First-principles data

## La₄IrSn₈ (Pmm2)
r2SCAN meta-GGA results
bulk modulus B0: 58 GPa

## Ti₃MoMn₆Al₂ (P3m1)
r2SCAN meta-GGA results
bulk modulus B0: 93 GPa

## CaYSe₂F (P4/nmm)
r2SCAN meta-GGA results
bulk modulus B0: 63 GPa

## BiRhF₆ (R3̄)
r2SCAN meta-GGA results
bulk modulus B0: 26 GPa